First-principles data

Zr2Ge [#62] / r2SCAN (remark: the magnetic order is undecided) / maximum on-site magnetic moment 0.35 μB / saturation magnetization 0.13 T / magnitude of the spin polarisation of the Fermi-level density of states 15 % / lowest energy among non-FM spin configurations, referenced to FM 2 meV per magnetic atom
pseudobrookite iron(III) titanate / r²SCAN+U / maximum on-site magnetic moment 3.90 μB / saturation magnetization 0.00 T / lowest energy among non-FM spin configurations, referenced to FM -116 meV per magnetic atom
Fe3Mg2GeSi2N8 [#1] / r2SCAN (remark: the magnetic order is undecided) / maximum on-site magnetic moment 3.38 μB / saturation magnetization 0.26 T / magnitude of the spin polarisation of the Fermi-level density of states 100 % / lowest energy among non-FM spin configurations, referenced to FM -242 meV per magnetic atom
Pd10CoFe [#156] / r2SCAN / maximum on-site magnetic moment 3.60 μB / saturation magnetization 0.61 T / magnitude of the spin polarisation of the Fermi-level density of states 73 % / lowest energy among non-FM spin configurations, referenced to FM 54 meV per magnetic atom
RuCa6O8 [#225] / r2SCAN / maximum on-site magnetic moment 1.18 μB / saturation magnetization 0.00 T
Sc2CoBe3 [R-3m] / r2SCAN / maximum on-site magnetic moment 1.20 μB / saturation magnetization 0.12 T / magnitude of the spin polarisation of the Fermi-level density of states 3 % / lowest energy among non-FM spin configurations, referenced to FM 65 meV per magnetic atom
GaCoFe [#164] / r2SCAN / maximum on-site magnetic moment 2.96 μB / saturation magnetization 1.27 T / magnitude of the spin polarisation of the Fermi-level density of states 21 % / lowest energy among non-FM spin configurations, referenced to FM 51 meV per magnetic atom
SnZn4O5 [#166] / r²SCAN+rVV10 (remark: the magnetic order is undecided) / maximum on-site magnetic moment 0.23 μB / saturation magnetization 0.00 T / magnitude of the spin polarisation of the Fermi-level density of states 0.00 % / lowest energy among non-FM spin configurations, referenced to FM -1 meV per magnetic atom
FeLu4SbO10 [#6] / r²SCAN+U / maximum on-site magnetic moment 3.84 μB / lowest energy among non-FM spin configurations, referenced to FM -125 meV per magnetic atom
Ti2FeRh5B2 [P4/mbm] / r2SCAN / maximum on-site magnetic moment 3.35 μB / saturation magnetization 0.35 T / magnitude of the spin polarisation of the Fermi-level density of states 50 % / lowest energy among non-FM spin configurations, referenced to FM 13 meV per magnetic atom [experiment: saturation moment per atom = 0.23 μB (5 K, at 7 T)]
CuCo2O4 [Imma] / r²SCAN+U / maximum on-site magnetic moment 2.37 μB / saturation magnetization 0.17 T / magnitude of the spin polarisation of the Fermi-level density of states 23 % / lowest energy among non-FM spin configurations, referenced to FM -71 meV per magnetic atom
SnCoNiO5 [#9] / r²SCAN+U+rVV10 / maximum on-site magnetic moment 1.06 μB / saturation magnetization 0.15 T / lowest energy among non-FM spin configurations, referenced to FM 4 meV per magnetic atom
TiRh7Mn6La2O24 [#1] / HSE06 / maximum on-site magnetic moment 4.05 μB / saturation magnetization 0.03 T / lowest energy among non-FM spin configurations, referenced to FM -10 meV per magnetic atom
SnGd2O5 [#55] / r²SCAN+rVV10 / maximum on-site magnetic moment 6.86 μB / saturation magnetization 0.00 T / lowest energy among non-FM spin configurations, referenced to FM -3 meV per magnetic atom
Cs2NaMoCl6 double perovskite [Fm-3m] / r²SCAN+U+rVV10 / maximum on-site magnetic moment 2.15 μB / saturation magnetization 0.00 T / lowest energy among non-FM spin configurations, referenced to FM -2 meV per magnetic atom
In2Ti5Sb [#140] / r2SCAN / maximum on-site magnetic moment 0.86 μB / saturation magnetization 0.00 T / magnitude of the spin polarisation of the Fermi-level density of states 0.00 %